| crystal | space group | theory | result |
|---|---|---|---|
| Ni5PdPt6 | Cmmm | DFT-r2SCAN | site-resolved magnetic moment (Pd) 0.25 Bohr magnetons |
| Rb2NpPu2Se6 | C2/m | r2SCAN+rVV10 | site-resolved magnetic moment (Np) 3.17 Bohr magnetons; site-resolved magnetic moment (Pu) 4.79 Bohr magnetons |
| BaMg3Cu | Pm-3m | DFT-r2SCAN | site-resolved magnetic moment (Ba) 0.20 Bohr magnetons |
| Ag6PdF12 | R-3 | DFT-r2SCAN | site-resolved magnetic moment (Ag) 0.23 Bohr magnetons; site-resolved magnetic moment (Pd) -0.07 Bohr magnetons |
| Ag(NO3)2 | P21/c | r2SCAN+rVV10 | site-resolved magnetic moment (Ag) 0.45 Bohr magnetons |
| YCo4In | F-43m | DFT-r2SCAN | site-resolved magnetic moment (Y) -0.23 Bohr magnetons; site-resolved magnetic moment (Co) 1.86 Bohr magnetons |
| Cs2UBr4F2 | C2/m | r2SCAN+U | site-resolved magnetic moment (U) 1.59 Bohr magnetons; site-resolved magnetic moment (F) -0.04 Bohr magnetons |
| Ba2Ni3N2 | Aea2 | DFT-r2SCAN | site-resolved magnetic moment (N) 0.10 Bohr magnetons |
| PbUNbO6 | P-31c | r2SCAN+U | site-resolved magnetic moment (U) 0.90 Bohr magnetons |
| LaPuO2Te | I4mm | DFT-r2SCAN | site-resolved magnetic moment (Pu) 4.31 Bohr magnetons; site-resolved magnetic moment (Te) -0.03 Bohr magnetons |
| Na2Cu(SO4)2·6H2O | P21/c | r2SCAN+U | site-resolved magnetic moment (Cu) 0.78 Bohr magnetons |
| TlCoCrCl6 | C2 | r2SCAN+U+rVV10 | site-resolved magnetic moment (Co) 2.66 Bohr magnetons; site-resolved magnetic moment (Cr) -2.74 Bohr magnetons |
| Ba3CaPt2O9 | P-3m1 | DFT-r2SCAN | site-resolved magnetic moment (Pt) 0.33 Bohr magnetons |
| SrNpBr6 | R-3 | r2SCAN+rVV10 | site-resolved magnetic moment (Np) 2.97 Bohr magnetons |
| K3Cu2InF9 | C2/m | DFT-r2SCAN | site-resolved magnetic moment (Cu) 0.42 Bohr magnetons |
| VRhGa2 | Fm-3m | DFT-r2SCAN | site-resolved magnetic moment (V) 2.20 Bohr magnetons; site-resolved magnetic moment (Rh) 0.16 Bohr magnetons |
| Na4Ce2Br9 | P-3c1 | r2SCAN+U | site-resolved magnetic moment (Ce) 1.33 Bohr magnetons |
| CuC4N10H10Br2 | P-1 | r2SCAN+rVV10 | site-resolved magnetic moment (Cu) 0.58 Bohr magnetons; site-resolved magnetic moment (Br) 0.10 Bohr magnetons |
| Sr2MnO3Cl | P4/nmm | DFT-r2SCAN | site-resolved magnetic moment (Mn) 3.26 Bohr magnetons |
| CoOs(NH3)6(SCN)6 | P-1 | r2SCAN+rVV10 | site-resolved magnetic moment (Os) 0.53 Bohr magnetons |
| Sc4FeCo3 | I4/mmm | DFT-r2SCAN | site-resolved magnetic moment (Fe) 2.24 Bohr magnetons |
| LaYAs | I4/mmm | r2SCAN+rVV10 | site-resolved magnetic moment (La) 0.09 Bohr magnetons; site-resolved magnetic moment (Y) 0.12 Bohr magnetons |
| NiMnI4 | R-3m | r2SCAN+U+rVV10 | site-resolved magnetic moment (Ni) -1.53 Bohr magnetons; site-resolved magnetic moment (Mn) 4.61 Bohr magnetons |
| CuMg4O5 | I4/mmm | DFT-r2SCAN | site-resolved magnetic moment (Cu) 0.65 Bohr magnetons |